First-principles data

With r²SCAN, we obtain for hexagonal Y₁₀Si₃Sb₃ [P6̄2m, no. 189] a resistivity times mean free path along worst axis of 31.2 ×10⁻¹⁶ Ω m².

Calculations on monoclinic Cr₂P₃ [C2/m, no. 12] with r²SCAN yield a resistivity times mean free path along worst axis of 99.5 ×10⁻¹⁶ Ω m².

Calculations on VAu [C2/m] with r²SCAN yield a resistivity times mean free path along worst axis of 18.4 ×10⁻¹⁶ Ω m².

Calculations on Fe6Si [R-3m] with r²SCAN yield a resistivity times mean free path along worst axis of 13.0 ×10⁻¹⁶ Ω m² and a spin polarisation of current of 68 %.